DFT results

Hf2Pd3In [Cmmm] by r2SCAN => states at the Fermi level per eV per atom of its element (Hf 5d) 0.64, states at the Fermi level per eV per atom of its element (Pd 4d) 0.16, states at the Fermi level per eV per atom of its element (In 5s) 0.085, states at the Fermi level per eV per atom of its element (In 5p) 0.19
Ag6InSb [P4/mmm] by r2SCAN => states at the Fermi level per eV per atom of its element (Ag 4d) 0.045, states at the Fermi level per eV per atom of its element (In 5s) 0.12, states at the Fermi level per eV per atom of its element (In 5p) 0.48, states at the Fermi level per eV per atom of its element (Sb 5s) 0.049, states at the Fermi level per eV per atom of its element (Sb 5p) 0.51
Ba2Ag4Bi3Sb [P-4m2] by r²SCAN+rVV10 => states at the Fermi level per eV per atom of its element (Ba 5d) 0.25, states at the Fermi level per eV per atom of its element (Ag 4d) 0.089, states at the Fermi level per eV per atom of its element (Bi 6s) 0.016, states at the Fermi level per eV per atom of its element (Bi 6p) 0.60, states at the Fermi level per eV per atom of its element (Sb 5s) 0.051, states at the Fermi level per eV per atom of its element (Sb 5p) 0.46
Ag2Au5Zn2In [P4/mbm, no. 127] by r2SCAN => states at the Fermi level per eV per atom of its element (Ag 4d) 0.036, states at the Fermi level per eV per atom of its element (Au 5d) 0.072, states at the Fermi level per eV per atom of its element (Zn 3d) 0.006, states at the Fermi level per eV per atom of its element (In 5s) 0.11, states at the Fermi level per eV per atom of its element (In 5p) 0.45